DFT results

[r2SCAN+rVV10] monoclinic HfZrO4 (001) [ferroelectric hafnia (100)] grown on polar orthorhombic ZrO2 (100): work of separation = 3.72 J/m², shortest distance across = 2.14 Å, interface dipole = 0.163 eV
[r2SCAN+rVV10] PbNaAs (space group P6_3mc, No. 186): electron density of states mass = 0.89 m_e, effective density of conduction states at 300 K = 2.1e+19 per cm³, distance to the next conduction band = 1.17 eV, hole mass = 0.35 m_e, hole density of states mass = 1.3 m_e, effective density of valence states at 300 K = 3.6e+19 per cm³
[DFT-PBEsol] BiYLa2O4Te2 (space group Amm2, No. 38), -2% uniaxial strain along [010] (remark: doubtful: the result may have an error that comes from the set-up or the analysis): mean electron mass = 1.16 m_e
[DFT-r2SCAN] Sn4CdTe5 (space group I4/mmm, No. 139): density of states within about 0.4 eV of the Fermi level = 0.115 states/eV per atom
[r2SCAN+D3(BJ)] HfCuLiBr6 (space group R3, No. 146), +0.75% shear strain between [1-100] and [0001]: lowest optical phonon at the zone centre (negative if imaginary) = 49.47 cm⁻¹
[DFT-r2SCAN] MoNb8 (space group I4/mmm, No. 139): elastic constant (C11) = 264 GPa, elastic constant (C12) = 138 GPa, elastic constant (C13) = 143 GPa, elastic constant (C33) = 261 GPa, elastic constant (C44) = 2.6 GPa, elastic constant (C66) = 7.5 GPa
[r2SCAN+U] La2CoMnO6 (space group P21/c): effective density of valence states at 300 K = 4.9e+19 per cm³, distance to the next valence band of its spin = 0.00 eV, distance to the valence top of the other spin = 0.10 eV
[DFT-HSE06] NbCs3O4 (space group Imm2, No. 44), +1.5% biaxial strain in the (001) plane: longest distance from Cs to its first shell of neighbours = 3.186 Å, strain normal to the (001) plane = -0.958 %